First-principles data

1. cubic BaSrHf2O6 in Fm-3m: PET-OMat-S (machine-learned potential) volume of the conventional unit cell 580.3 Å³, number of formula units Z 4
2. monoclinic BiCuF6 in P21/c: r2SCAN unit-cell volume (16 atoms) 243.5 Å³
3. orthorhombic Cd4Co in Ibam: r2SCAN (remark: doubtful) volume of the unit cell 398.8 Å³, number of atoms in the cell 20, volume per atom 19.94 Å³
4. rhombohedral La2Mg16Ru in R3m: r2SCAN unit cell volume (hexagonal axes, Z = 3) 1373 Å³
5. Sr3Fe2SnSe9 in P-3m1: PBEsol conventional cell volume 364.6 Å³, number of atoms in the cell 15
6. monoclinic Cu2In3Au2 in C2/m: PBEsol volume of the conventional unit cell (Z = 2) 251.7 Å³, volume per atom 17.98 Å³
7. orthorhombic LiPtCu in Imma: PBEsol unit cell volume (Z = 4) 175.8 Å³, volume per atom 14.65 Å³
8. orthorhombic Ba3Mg9Ag2 in Immm: r2SCAN volume of the conventional unit cell (28 atoms) 834.7 Å³
9. orthorhombic BaBr2 in Pnma: r2SCAN+rVV10 unit cell volume 402.8 Å³, number of atoms in the cell 12
10. tetragonal MnRuO4 in I41md: r2SCANh unit cell volume (Z = 4) 235.2 Å³
11. cubic BiRhTe in P213: r2SCAN+rVV10 unit cell volume 280.0 Å³, number of formula units Z 4
12. hexagonal ZrSiC2 in P63mc: PBE cell volume (8 atoms) 107.4 Å³, volume per atom 13.43 Å³
13. rhombohedral Ge5STe4 in R3m: PET-OMat-S (machine-learned potential) conventional cell volume (hexagonal axes) 1177 Å³, number of formula units Z 3, volume per atom 39.23 Å³
14. monoclinic CsUVO6 in P21/c: r2SCAN unit-cell volume (Z = 4) 635.0 Å³, volume per atom 17.64 Å³
15. tetragonal Na2SrC3 in I4/mmm: r2SCAN volume of the unit cell 185.9 Å³, number of atoms in the cell 12
16. orthorhombic NaBaPo3 in Cmcm: r2SCAN+rVV10 unit-cell volume (Z = 4) 814.4 Å³
17. Mg2BeSe3 in Cc: MACE-MPA-0 (machine-learned potential) unit cell volume 566.2 Å³, number of formula units Z 4
18. InGaAlSb3 in P63mc: PET-OMat-S (machine-learned potential) unit-cell volume (12 atoms) 387.0 Å³
19. Cs2InNbS4 in I-42m: r2SCAN+rVV10 unit cell volume (Z = 2) 517.1 Å³, volume per atom 32.32 Å³
20. Cs2Te in Pnma: r2SCAN+rVV10 unit cell volume (12 atoms) 583.2 Å³
21. chalcopyrite ZnSiAs2: PBEsol cell volume V (Z = 4) 341.2 Å³
22. hexagonal Zr4Ga3C6 in P63/mmc: r2SCAN unit-cell volume (26 atoms) 328.6 Å³
23. tetragonal YNiRu2C in P4/mmm: r2SCAN conventional cell volume 67.75 Å³, number of atoms in the cell 5
24. PbThCl6 in R-3: r2SCAN+rVV10 unit cell volume (hexagonal axes) 740.9 Å³, number of atoms in the cell 24, volume per atom 30.87 Å³
25. B4N2PAs in Pmm2: vdW-DF-cx unit cell volume 99.03 Å³, number of atoms in the cell 8
26. orthorhombic In2SbAs in Ima2: PET-OMat-S (machine-learned potential) unit cell volume 1058 Å³, number of formula units Z 8
27. tetragonal LaAc in P4/mmm: r2SCAN+rVV10 conventional cell volume (Z = 1) 79.95 Å³
28. monoclinic Zr2TiSSe5 in Cm: PBE+D3(BJ) volume of the unit cell (Z = 2) 408.3 Å³
29. monoclinic NaH3Se2O6 in P21/c: r2SCANh cell volume (24 atoms) 286.3 Å³
30. Cu2Cd2N in P4/mmm: PBEsol (remark: doubtful: it relaxed to a cell whose proportions differ from the given one's by over 8%) unit cell volume 74.21 Å³, number of atoms in the cell 5, volume per atom 14.84 Å³
31. tetragonal Sc2PtAg in P4/mmm: r2SCAN unit cell volume (Z = 1) 74.40 Å³, volume per atom 18.60 Å³
32. Fe5V3O12 in R3: r2SCAN+U volume of the conventional unit cell (hexagonal axes, 60 atoms) 610.2 Å³